DFT results

Crystal & Symmetry & Method & Unit cell volume (8 atoms) [Å³] \\
\hline
SnCd3O4 & P3m1 & PET-OMat-S (machine-learned potential) & 139.3 \\